First-principles data

At the PBEsol+DMFT level, Al2N2NbV3 (No. 156) shows a Sommerfeld constant of 13.248 mJ/(mol K²).
According to PBEsol+DMFT, Ni4N (Pm-3m) (-2.4% biaxial strain in the (001) plane, other dimensions held) has a Sommerfeld constant of 26.110 mJ/(mol K²).
According to PBEsol+DMFT, CInTiV (No. 186) has a Sommerfeld constant of 7.384 mJ/(mol K²).
At the PBEsol+DMFT level, Al3Ru2Zn (No. 65) (constrained to the Ru2AuAl3 lattice) shows a Sommerfeld constant of 5.970 mJ/(mol K²).
According to PBEsol+DMFT, Co2Ni2SnY (No. 65) has a Sommerfeld constant of 63.00 mJ/(mol K²).
At the PBEsol+DMFT level, Al5CoY (No. 123) shows a Sommerfeld constant of 4.627 mJ/(mol K²).
At the PBEsol+DMFT level, Nb4Rh (R-3m) shows a Sommerfeld constant of 11.645 mJ/(mol K²).
According to PBEsol+DMFT, Co2Mg3Y4 (No. 10) (under uniaxial strain of -1.5% in the [100] direction) has a Sommerfeld constant of 22.068 mJ/(mol K²).
According to PBEsol+DMFT, InNbTa2 (No. 123) (constrained to the Zr2NbIn lattice) has a Sommerfeld constant of 5.732 mJ/(mol K²).
According to PBEsol+DMFT, Ir5Ni (No. 187) (constrained to the NiCu5 lattice) has a Sommerfeld constant of 14.136 mJ/(mol K²).
According to PBEsol+DMFT, VMoFe (P4/nmm) has a Sommerfeld constant of 38.70 mJ/(mol K²).
At the PBEsol+DMFT level, the (0001) facet of Mn (No. 194) (9.9 Å thick layer) shows a Sommerfeld constant of 4.153 mJ/(mol K²).
According to PBEsol+DMFT, Al4CoNi2Pt (No. 38) has a Sommerfeld constant of 11.672 mJ/(mol K²).
At the PBEsol+DMFT level, MoPt2Se8V (No. 3) shows a Sommerfeld constant of 20.48 mJ/(mol K²).
At the PBEsol+DMFT level, CrNi9Rh2 (No. 123) shows a Sommerfeld constant of 112.79 mJ/(mol K²).
According to PBEsol+DMFT, Ge2HfNb (No. 44) has a Sommerfeld constant of 9.412 mJ/(mol K²).